Calculations on Ag1 Gd3 O6 in P$\bar{1}$ with r²SCAN yield an energy separation to the next valence band of the same spin of 0.14 eV.
Calculations on Ca2 Ni7 P3 Sc1 in I$\bar{4}$m2 with r²SCAN yield a real part of the dielectric function at 633 nm of -3.4 and an Im(ε) at 633 nm of 15.
Calculations on Ca2 Cu4 Ge1 Sn3 in P$\bar{4}$m2 with r²SCAN yield a small-sphere absorption in water over the 400–700 nm range of 24 μm²/μm³ and a small-sphere absorption in water over the 700–1350 nm range of 4.6 μm²/μm³.
With r²SCAN, we obtain for Hf1 La1 Na1 O6 Sn1 in R3 (remark: doubtful) an orientationally averaged effective hole mass (harmonic average) of 2.676 m₀ and a ΔH$_{mix}$ relative to NaLaSn$_{2}$O$_{6}$ (R3) and NaLaHf$_{2}$O$_{6}$ (R3) of -9.987 meV/atom.
With r2SCAN+SOC, we obtain for Se1 Te2 Zn3 in Cc a thermoelectric power of the undoped crystal along its lowest-resistivity direction at 900 K of -496 μV K⁻¹, a thermoelectric power of the undoped crystal along its second-best conducting axis at 900 K of -588 μV K⁻¹ and an undoped Seebeck coefficient along the third-best conducting direction at 900 K of -604 μV K⁻¹.
Calculations on YPS$_{4}$ (yttrium thiophosphate) in I4$_{1}$/acd with r²SCAN yield a distance between the nearest phosphorus and sulfur atoms of 2.03 Å and a distance between the nearest yttrium and sulfur atoms of 2.82 Å.
Calculations on S1 Sc2 Si1 in R$\bar{3}$m with r²SCAN yield a mean Sc on-site force constant of 120 N/m, a mean Si on-site force constant of 150 N/m and a mean S on-site force constant of 116 N/m.
Calculations on the (101) facet of SnSO$_{4}$ (stannous sulfate) in Pnma (terminated by half a layer of Sn over 2 O, from the bulk band edges) with r2SCAN+rVV10 yield a VBM depth below vacuum of 6.67 eV.
With r2SCAN+rVV10, we obtain for a film of Y$_{2}$BiO$_{2}$ (001) (I4/mmm) on SrRuO$_{3}$ (010) (Pnma) a separation work of 4.27 J/m2, a shortest nearest-neighbour distance across the interface of 2.36 Å and a ΔΦ (Y$_{2}$BiO$_{2}$ relative to SrRuO$_{3}$) of -0.843 eV.
Calculations on F6 N1 S2 Sb1 in C2/m (P = 3 GPa) with HSE06+D3(BJ) yield a mean atomic volume of 14.8 Å^3/atom.
With r2SCAN+rVV10 with HSE06 band edges, we obtain for SiC (110) (F$\bar{4}$3m) on top of BP (110) (F$\bar{4}$3m) an E$_{v}$(SiC) - E$_{v}$(BP) of -1.66 eV.
With r²SCAN, we obtain for C1 V2 Zn1 in R3m a G of 100 GPa, an E-modulus of 252 GPa, a Poisson's ratio of 0.26, a theoretical density of 6.30 g/cc, a K of 173 GPa and a Ranganathan–Ostoja-Starzewski anisotropy index of 0.07.
With HSE06+SOC, we obtain for the Cd$_{x}$Mg$_{1-x}$Te (x = 0.375)/CdSe$_{1-x}$Te$_{x}$ (x = 0.75) heterojunction, coherently strained to (001)-oriented CdTe an E$_{c}$(CdSe$_{0.25}$Te$_{0.75}$) - E$_{c}$(Cd$_{0.375}$Mg$_{0.625}$Te) of -0.812 eV, an E$_{v}$(Cd$_{0.375}$Mg$_{0.625}$Te) - E$_{v}$(CdSe$_{0.25}$Te$_{0.75}$) of -0.320 eV, a theoretical band gap of Cd$_{0.375}$Mg$_{0.625}$Te of 2.219 eV and a theoretical band gap of CdSe$_{0.25}$Te$_{0.75}$ of 1.086 eV.
With r2SCAN+rVV10, we obtain for Ag1 Ba1 Se3 Y1 in Cmcm a bulk-to-shear modulus ratio of 1.89, a longitudinal sound velocity of 3.82 km/s, a transverse acoustic velocity of 2.13 km/s, an average sound speed v$_{avg}$ of 2.37 km/s, a Debye temperature T$_{D}$ of 236 K and an amorphous limit of the lattice thermal conductivity of 0.50 W m-1 K-1.
With r2SCAN+SOC, we obtain for Ag2 Se2 Sn1 Te1 in Cmc2$_{1}$ (remark: The undoped crystal's own electrons and holes change the coefficient by 10 μV/K or more up to 10¹⁸ per cm³ at 300 K, up to 10¹⁹ at 600 K and up to 10²⁰ at 900 K, and the second set's often at heavier doping and lower temperature too. Those values, of which some even have their sign reversed, hang on the gap, and on giving electrons and holes the same relaxation time. r2SCAN usually makes a gap too narrow. HSE06 gives these bands a gap of 0.63 eV) a conductivity-to-relaxation-time ratio (undoped, a direction, 300 K) of 0.025 ×10¹⁸ per Ω m s, a conductivity-to-relaxation-time ratio (undoped, a direction, 600 K) of 0.35 ×10¹⁸ per Ω m s, a conductivity-to-relaxation-time ratio (undoped, a direction, 900 K) of 1.0 ×10¹⁸ per Ω m s, an intrinsic σ/τ along b at 300 K of 0.031 ×10¹⁸ per Ω m s, an intrinsic σ/τ along b at 600 K of 0.42 ×10¹⁸ per Ω m s and an intrinsic σ/τ along b at 900 K of 1.2 ×10¹⁸ per Ω m s.
With HSE06, we obtain for Cr1 Ta2 in P4/nmm a N(E) within ~0.2 eV of E$_{F}$ of 0.791 states/eV per atom.
Calculations on TiO$_{2}$ (112) (I4$_{1}$/amd) on top of ZnGeP$_{2}$ (100) (I$\bar{4}$2d) with r2SCAN+rVV10 with HSE06 band edges yield an E$_{v}$(TiO$_{2}$) - E$_{v}$(ZnGeP$_{2}$) of -2.52 eV and an E$_{c}$(TiO$_{2}$) - E$_{c}$(ZnGeP$_{2}$) of -0.80 eV.
Calculations on Ga4 Pt1 Rh1 Sr2 in Amm2 with r²SCAN yield a width of the hyperbolic frequency range of 0.00 eV and a mean imaginary part of the interband dielectric function from 800 to 2500 nm of 32.
Calculations on Ni1 Si1 V2 in P4/mmm with r²SCAN yield a net spin moment of 0.00 μ_B/atom.
Calculations on Ca3 N2 O1 Zn1 in P4/mmm with r2SCAN+SOC (remark: The undoped crystal's own electrons and holes change the coefficient by 10 μV/K or more up to 10¹⁹ per cm³ at 900 K, and the second set's often at heavier doping and lower temperature too. Those values hang on the gap, and on giving electrons and holes the same relaxation time. r2SCAN usually makes a gap too narrow. HSE06 gives these bands a gap of 1.47 eV) yield a n$_{i}$ at 600 K of 6.3e+16 per cm³ and a n$_{i}$ at 900 K of 1.7e+18 per cm³.
With r2SCAN+U, we obtain for La$_{4}$Ni$_{3}$O$_{8}$ (La438) in I4/mmm a relative change in cell parameter a (%) for a relative volume change of 1% of 0.27 and a Δc/c (%) per 1% ΔV/V of 0.46.
Calculations on Ag2 In2 S6 Si1 in Cc with r²SCAN yield a powder SHG coefficient of 6.73 pm/V, a maximum SHG coefficient d for parallel pump and harmonic polarizations of 8.95 pm/V and a Miller coefficient of 0.059 pm/V.
With r²SCAN, we obtain for Au4 Hf1 Zr1 in P4/mmm a net spin moment of 0.03 μ_B/atom.
Calculations on Se incorporated on the Zn sublattice (Se$_{Zn}$) (site 3 of 3) in α-zinc phosphide (1 out of 24) with r²SCAN yield a unit-cell edge length a of 8.087 Å, a unit-cell edge length c of 11.35 Å, an average nearest-neighbor distance at the 3-coordinate dopant site of 2.390 Å and a relative change in volume per atom of 1.493 %.